Simulation summary

SrLiN (P4_2/mmc)
functional: DFT-r2SCAN
isochoric molar heat capacity at 50 K: 11.7 J/(mol K)
isochoric molar heat capacity at 100 K: 29.1 J/(mol K)
isochoric molar heat capacity at 200 K: 51.9 J/(mol K)
isochoric molar heat capacity at 298 K: 62.1 J/(mol K)
isochoric molar heat capacity at 600 K: 71.1 J/(mol K)
isochoric molar heat capacity at 1000 K: 73.5 J/(mol K)

yttrium oxytungstate (Y2WO6) (P4_2/mnm)
functional: DFT-r2SCAN
isochoric molar heat capacity at 50 K: 28.8 J/(mol K)
isochoric molar heat capacity at 100 K: 74.7 J/(mol K)
isochoric molar heat capacity at 200 K: 139.5 J/(mol K)
isochoric molar heat capacity at 298 K: 173.7 J/(mol K)
isochoric molar heat capacity at 600 K: 208.8 J/(mol K)
isochoric molar heat capacity at 1000 K: 218.7 J/(mol K)

HoNaSe2 (R-3m)
functional: r2SCAN+rVV10
isochoric molar heat capacity at 50 K: 36.8 J/(mol K)
isochoric molar heat capacity at 100 K: 73.2 J/(mol K)
isochoric molar heat capacity at 200 K: 92.0 J/(mol K)
isochoric molar heat capacity at 298 K: 96.0 J/(mol K)
isochoric molar heat capacity at 600 K: 98.8 J/(mol K)
isochoric molar heat capacity at 1000 K: 99.6 J/(mol K)

SrCaF4 (I41/amd)
functional: DFT-r2SCAN
isochoric molar heat capacity at 50 K: 19.2 J/(mol K)
isochoric molar heat capacity at 100 K: 66.6 J/(mol K)
isochoric molar heat capacity at 200 K: 117.0 J/(mol K)
isochoric molar heat capacity at 298 K: 133.2 J/(mol K)
isochoric molar heat capacity at 600 K: 145.2 J/(mol K)
isochoric molar heat capacity at 1000 K: 148.2 J/(mol K)

CsCl-type cesium bromide (CsBr)
functional: r2SCAN+rVV10
isochoric molar heat capacity at 50 K: 37.0 J/(mol K)
isochoric molar heat capacity at 100 K: 46.0 J/(mol K)
isochoric molar heat capacity at 200 K: 48.8 J/(mol K)
isochoric molar heat capacity at 298 K: 49.4 J/(mol K)
isochoric molar heat capacity at 600 K: 49.8 J/(mol K)
isochoric molar heat capacity at 1000 K: 49.8 J/(mol K)
experimental value: heat capacity 52.9 J/(mol K) (298 K)

AgErTe2 (P-42_1m)
functional: r2SCAN+rVV10
isochoric molar heat capacity at 50 K: 57.2 J/(mol K)
isochoric molar heat capacity at 100 K: 84.4 J/(mol K)
isochoric molar heat capacity at 200 K: 95.6 J/(mol K)
isochoric molar heat capacity at 298 K: 97.6 J/(mol K)
isochoric molar heat capacity at 600 K: 99.2 J/(mol K)
isochoric molar heat capacity at 1000 K: 99.6 J/(mol K)

CoCuYBaO5 (P4mm)
functional: r2SCAN+U
isochoric molar heat capacity at 50 K: 31.5 J/(mol K)
isochoric molar heat capacity at 100 K: 85.5 J/(mol K)
isochoric molar heat capacity at 200 K: 154.8 J/(mol K)
isochoric molar heat capacity at 298 K: 185.4 J/(mol K)
isochoric molar heat capacity at 600 K: 213.3 J/(mol K)
isochoric molar heat capacity at 1000 K: 220.5 J/(mol K)

Li2N2H12B2 (P2_12_12_1)
functional: r2SCAN+rVV10
isochoric molar heat capacity at 50 K: 25 J/(mol K)
isochoric molar heat capacity at 100 K: 74 J/(mol K)
isochoric molar heat capacity at 200 K: 144 J/(mol K)
isochoric molar heat capacity at 298 K: 185 J/(mol K)
isochoric molar heat capacity at 600 K: 275 J/(mol K)
isochoric molar heat capacity at 1000 K: 346 J/(mol K)

AgCs2I3 (Pnma)
functional: r2SCAN+rVV10
isochoric molar heat capacity at 50 K: 113.4 J/(mol K)
isochoric molar heat capacity at 100 K: 138.6 J/(mol K)
isochoric molar heat capacity at 200 K: 147.0 J/(mol K)
isochoric molar heat capacity at 298 K: 148.2 J/(mol K)
isochoric molar heat capacity at 600 K: 149.4 J/(mol K)
isochoric molar heat capacity at 1000 K: 149.4 J/(mol K)

Ni2V2O7 (P21/c)
functional: r2SCAN+U
isochoric molar heat capacity at 50 K: 22 J/(mol K)
isochoric molar heat capacity at 100 K: 77 J/(mol K)
isochoric molar heat capacity at 200 K: 157 J/(mol K)
isochoric molar heat capacity at 298 K: 199 J/(mol K)
isochoric molar heat capacity at 600 K: 249 J/(mol K)
isochoric molar heat capacity at 1000 K: 264 J/(mol K)

lead arsenite (PbAs2O4) (P2_1/c)
functional: DFT-r2SCAN
isochoric molar heat capacity at 50 K: 41.3 J/(mol K)
isochoric molar heat capacity at 100 K: 74.9 J/(mol K)
isochoric molar heat capacity at 200 K: 116.2 J/(mol K)
isochoric molar heat capacity at 298 K: 138.6 J/(mol K)
isochoric molar heat capacity at 600 K: 163.1 J/(mol K)
isochoric molar heat capacity at 1000 K: 170.1 J/(mol K)

Cs2CO3 (P21/c)
functional: DFT-r2SCAN
isochoric molar heat capacity at 50 K: 57.6 J/(mol K)
isochoric molar heat capacity at 100 K: 83.4 J/(mol K)
isochoric molar heat capacity at 200 K: 99.0 J/(mol K)
isochoric molar heat capacity at 298 K: 109.2 J/(mol K)
isochoric molar heat capacity at 600 K: 130.8 J/(mol K)
isochoric molar heat capacity at 1000 K: 141.0 J/(mol K)
experimental value: heat capacity 123.9 J/(mol K) (298 K)